Simulation summary

At the DFT (r2SCAN) level, CaF6Ni (space group R-3) shows a volume per atom of 12.7 Å^3/atom.
At the PBEsol+SOC level, Au4CaMg2 (space group I4/mmm) shows an energy of the highest-frequency phonon mode of 48 meV.
At the DFT (r2SCAN) level, GaInSr6 (space group I4/mmm) shows a magnitude of CQ(Ga) of 9.14 MHz and a highest nuclear quadrupole resonance frequency of gallium of 4.57 MHz.
At the MS2 level, CTaTi3 (space group Pm-3m) shows a density of states within about 0.2 eV of the Fermi energy of 0.949 states/eV per atom.